First-principles data

With r2SCAN, we obtain for Cs4AmO6 (R-3c) an electron mass (in the ab plane) of 48 m_e and an electron mass (along c) of 9.4 m_e. With PBEsol, we obtain for a V_C× center (next to 6 Hf) in Hf3Zr2C4N (R-3m) (30 atoms per supercell, pure elements as reference) (remark: doubtful: it relaxed to a cell whose proportions differ from the given one's by over 8%) a formation energy of 1.25 eV. Calculations on KGa (Pnma) with r2SCAN yield a permittivity at 633 nm (ε1) of 7.3 and a permittivity at 633 nm (ε2) of 9.5. With Meep, on r2SCAN, we obtain for SrRh2Si2 (I4/mmm) a wire-grid extinction ratio at 365 nm of 25.1 dB and a wire-grid transmittance at 365 nm of 65 %.